Hf4N3 (hafnium nitride) [R-3m] ((0001) biaxial strain, ε = -3%) was studied in TM, where its electronic density of states near the Fermi level (within about 0.2 eV) equals 0.443 states/eV per atom.

TlAlPAs [P-4m2] was studied in PBEsol, where its average volume per atom equals 24.8 Å³ per atom.

Within r²SCAN, neutral antisite Pt on the Pd sublattice (site 2 of 2) in intermetallic Ba8Pt2Pd3 [C2/m] (26-atom simulation cell) is found to have an electronic density of states near the Fermi level (within about 0.4 eV) of 0.523 states/eV per atom.

α-BaCu2S2 was studied in r²SCAN + SOC, where its electronic band gap at the r2SCAN+SOC level equals 1.33 eV. Experiment gives it a band gap of 2.3 eV (α).

A N atom occupying a Te lattice site in Y4GeTe4 [C2/m] (4i site at (0.4, 0, 0.6), under the growth conditions most favorable for the defect) was studied in r²SCAN+rVV10 with HSE06 band edges (remark: further charges may be stable), where its formation energy (charge -1, Fermi level at VBM) equals 1.77 eV.

O vacancy in La2Zn2O5 [Pnma] (site 8d at 0.21 0.52 0.29) was studied in r²SCAN with HSE06 band edges (remark: further charges may be stable), where its (2+/0) transition level above the valence band equals 2.09 eV and its (2+/0) transition level below the conduction band equals 1.31 eV.

Hole transport in ordered In0.5Al0.5Sb [I-42d] was studied in r²SCAN + SOC (remark: The undoped crystal's own electrons and holes change the coefficient by 10 μV/K or more up to 10¹⁸ per cm³ at 900 K, and the second set's often at heavier doping and lower temperature too. Those values hang on the gap, and on giving electrons and holes the same relaxation time. r2SCAN usually makes a gap too narrow. HSE06 gives these bands a gap of 1.15 eV), where its Seebeck coefficient α for a doping density of 1e+18/cm³ at 300 K equals 418 uV/K, its Seebeck coefficient α for a doping density of 1e+19/cm³ at 300 K equals 227 uV/K, its Seebeck coefficient α for a doping density of 1e+20/cm³ at 300 K equals 81 uV/K and its Seebeck coefficient α for a doping density of 1e+21/cm³ at 300 K equals 26 uV/K.

CaYPd2Si4 (calcium yttrium palladium silicide) [Amm2] was studied in r²SCAN, where its N(EF) equals 0.32 per eV per atom.

Within EAM (force field), intermetallic Ni3AgCu2 [P3m1] is found to have an elastic modulus C44 of 32.52 GPa, a Poisson's ratio νH in the Hill approximation of 0.354, a polycrystalline longitudinal elastic wave velocity vl of 4.405 km s⁻¹, a polycrystalline shear wave velocity of 2.095 km s⁻¹ and a Debye temperature from elastic constants of 302.0 K.

ThSi2-type YSi2 was studied in r²SCAN, where its (ρλ)_max (worst transport axis) equals 13.8 ×10⁻¹⁶ Ω m².

A statistically disordered mixed crystal of Bi2.571Sb1.429GeTe7 [P-3m1] was studied in r²SCAN+rVV10, where its enthalpy of formation equals -0.19 eV/atom.

Within r²SCAN, Sc2TiO5 (scandium titanium oxide) [Amm2] is found to have an average volume per atom of 12.5 Å³ per atom.

Within r²SCAN, Sm2(CN2)3 [C2/m] (300 K) is found to have a κL of 8.0 W m-1 K-1, a monoisotopic lattice thermal conductivity of 8.2 W m-1 K-1, a lattice thermal conductivity including grain-boundary scattering (100 nm grains) of 5.3 W m-1 K-1, a lattice component of thermal diffusivity of 4.0 mm²/s, an isochoric heat capacity Cv of 2.01 MJ/(m³ K) and an anharmonic linewidth/frequency (heat-capacity-weighted, %) of 1.8.

Within r²SCAN, Ba2CuSbO6 [I4/mmm] is found to have a Cu–O nearest-neighbor distance of 1.88 Å, a Sb–O nearest-neighbor distance of 1.92 Å and a Ba–O nearest-neighbor distance of 2.78 Å.

Within r²SCAN, BaSrGa2Al2 [P4mm] is found to have an enthalpy of formation of -0.46 eV/atom.

a-Sn0.72In0.19Zn0.09O1.81 was studied in r²SCAN+rVV10 (remark: a learned potential made the glass), where its material density equals 6.572 g/cm^3, its elastic modulus equals 129.695 GPa, its ⟨CN_cation⟩ equals 5.703, its avg. bond length equals 2.077 Å and its formation energy per atom (E_form) equals -1.751 eV/atom.

Within r²SCAN+rVV10, InTaCl6 (indium tantalum chloride) [R-3m] is found to have an electron band mass of 2.50 m_0.

a (010)-oriented AgHgSI surface [P212121] (slab thickness = 11.3 Å) was studied in HSEsol, where its calculated lowest direct band-gap energy E_dir equals 2.695 eV.

ordered Ba0.5Sr0.375Ca0.125 [C2/m] was studied in r²SCAN, where its n(Ba 5p) per atom summed over filled states equals 6.0 and its DOS-weighted average of E − EF over occupied Ba 5p states equals -14.58 eV.

Within HSE06, HgPb2Br4 (mercury lead bromide) [C2/m] (remark: doubtful: it includes the strain energy of another functional's geometry) is found to have an enthalpy of formation of -0.87 eV/atom.

Within r²SCAN+rVV10, Fe substituting for Cr in CrRh3 [Pm-3m] (1 in 8) is found to have a substitutional energy of 0.29 eV.

ScMnP (scandium manganese phosphide) [Pnma] was studied in r²SCAN, where its N(EF) equals 0.26 per eV per atom.

Within r²SCAN, Ag3VS4 (silver vanadium sulfide) [Pmn21] is found to have a spontaneous polarisation of 65.6 μC cm⁻², a switching energy barrier ΔE (upper limit) of 173 meV atom⁻¹, an upper bound to the double-well depth of the polar distortion of 173 meV atom⁻¹, an upper limit on the intrinsic ferroelectric switching field Esw of 58.3 MV/cm and an energy of the nonpolar reference structure relative to the polar phase of 173 meV atom⁻¹.

Within r²SCAN+rVV10, Pm-3m SrZrO3(100) on a Fd-3m C(100) substrate is found to have a minimum interfacial distance of 1.39 Å.